Calculated properties

## KHO(010) surface (P21/c), slab thickness = 9.8 Å
DFT (PBEsol) results
CBM depth below vacuum: 1.01 eV

## Ba2NiF6(001) surface (I4/mmm), half a layer of Ba termination above F, from the bulk band edges
r2SCAN+U results
CBM depth below vacuum: 0.84 eV

## LiGaCl4(010) surface (P21/c), 2 Cl (out of GaCl3) termination above GaCl (out of GaCl3), Cl, Li, Li, Cl, GaCl3, GaCl3 and Cl, from the bulk band edges
DFT (r2SCAN) results
CBM depth below vacuum: 3.25 eV

## KHgTlTe(110) surface (F-43m), slab thickness = 8.5 Å
vdW-DF-cx results
remark: doubtful: the cells may differ in a second way, such as a distortion that only some of them made, so their differences needn't come from the stated change
CBM depth below vacuum: 2.52 eV

## Mo2Se3S(0001) surface (P-6m2), S termination above Mo, from the bulk band edges
hybrid DFT (HSE06) results
CBM depth below vacuum: 4.78 eV

## Sr7Hf(BO3)6(31-42) surface (R-3), 2 O termination above O and BO, from the bulk band edges
DFT (r2SCAN) results
CBM depth below vacuum: 0.83 eV

## SrSnSiO5 (C2/c), (130) surface, ending in 2 O over O, from the bulk band edges
DFT (r2SCAN) results
CBM depth below vacuum: 3.08 eV

## tetragonal spinel LiZnNbO4(100) surface (P4322), half a layer of Li termination above 2 O, from the bulk band edges
DFT (r2SCAN) results
CBM depth below vacuum: 3.04 eV

## InMoO4(100) surface (P21/c), O termination above Mo, from the bulk band edges
r2SCAN+U results
CBM depth below vacuum: 6.46 eV

## In2AsP(101) surface (I-42d), half a layer of As termination above In, from the bulk band edges
r2SCAN+rVV10 results
CBM depth below vacuum: 4.23 eV

## MgCdSn2P4(110) surface (I-4), MgSnP2 termination above CdSnP2, from the bulk band edges
r2SCAN+rVV10 results
CBM depth below vacuum: 4.10 eV

## InAl4Sb5(010) surface (Imm2), AlSb termination above InSb, from the bulk band edges
hybrid DFT (HSE06) results
CBM depth below vacuum: 3.43 eV

## Ge2STe(010) surface (P21/m), slab thickness = 10.0 Å
rSCAN results
CBM depth below vacuum: 4.10 eV

## K4SrU3O12 (Im-3m), (100) surface, ending in half a plane of K4O2 over O, from the bulk band edges
DFT (r2SCAN) results
CBM depth below vacuum: 1.88 eV

## Cd4SnS4Se(11-20) surface (R3m), slab thickness = 7.8 Å
TASK results
CBM depth below vacuum: 3.51 eV

## CdGa4As4S(01-120) surface (R3m), CdGa4As4 termination above S, from the bulk band edges
DFT (r2SCAN) results
CBM depth below vacuum: 4.28 eV

## CdZnS2(100) surface (P-4m2), slab thickness = 5.9 Å
DFT (PBEsol) results
CBM depth below vacuum: 3.93 eV

## C12H12Cl4Cu2N6 (C2/c), (001) surface, ending in H over CH, H (out of CuH), C (out of C2H), C, Cl, N, C (out of CCl), CH (out of C2H), Cu (out of CuH), C and NH2Cl, from the bulk band edges
hybrid DFT (HSE06) results
CBM depth below vacuum: 3.03 eV

## AgPdF6 (P-1), (111) surface, ending in 0.5 F (out of AgPdF2) over half a plane of F, half a plane of AgPdF2, half a plane of F, 2 F, AgPdF1.5 (out of AgPdF2) and 2 F, from the bulk band edges
hybrid DFT (HSE06) results
CBM depth below vacuum: 8.14 eV

## Hf7ZrO16(101) surface (I-4m2), 2 O termination above 2 O and Hf3Zr, from the bulk band edges
hybrid DFT (HSE06) results
CBM depth below vacuum: 1.97 eV

## Ga3AlP4(210) surface (P-43m), half a layer of GaAl termination above 2 P, from the bulk band edges
hybrid DFT (HSE06) results
CBM depth below vacuum: 3.43 eV

## Fe2GeO5(001) surface (P-1), 2 O termination above Fe and O, from the bulk band edges
hybrid DFT (HSE06) results
CBM depth below vacuum: 4.94 eV

## MgCo2(PO4)2 (P21/c), (011) surface, ending in O over Co, O, P and O, from the bulk band edges
hybrid DFT (HSE06) results
CBM depth below vacuum: 3.00 eV

## TmP5(010) surface (P21/m), P termination above P and P, from the bulk band edges
hybrid DFT (HSE06) results
remark: 4f levels left out
CBM depth below vacuum: 4.94 eV

## BiTaO4(101) surface (Pnna), Bi termination above O, from the bulk band edges
hybrid DFT (HSE06) results
CBM depth below vacuum: 2.00 eV

## Al2O3(010) surface (Pna21), O termination above half a layer of O and Al, from the bulk band edges
hybrid DFT (HSE06) results
CBM depth below vacuum: 2.12 eV
measured: Al2O3 (amorphous): surface electron affinity = 3 eV

## Sr2WO5(100) surface (C2/c), Sr termination above 2 O, from the bulk band edges
DFT (r2SCAN) results
CBM depth below vacuum: 0.82 eV

## MnPtF6(10-11) surface (R-3), half a layer of Mn termination above F, from the bulk band edges
r2SCAN+U results
CBM depth below vacuum: 5.70 eV

## pre-perovskite PbTiO3 (I4/m), (001) surface, ending in half a plane of PbTiO3 over PbTiO3, from the bulk band edges
hybrid DFT (HSE06) results
CBM depth below vacuum: 2.85 eV

## Ca2CrVO7(31-1) surface (Cm), half a layer of O termination above O, O, half a layer of O and CaCr, from the bulk band edges
r2SCAN+U results
CBM depth below vacuum: 4.78 eV

## Po3Bi2, 2D form, parallel-stacked bilayer, Po on top of Po
rev-vdW-DF2 results
CBM depth below vacuum: 4.69 eV

## rhombohedral β-CuSCN(10-10) surface, CuSCN termination above CuSCN, from the bulk band edges
DFT (r2SCAN) results
CBM depth below vacuum: 2.61 eV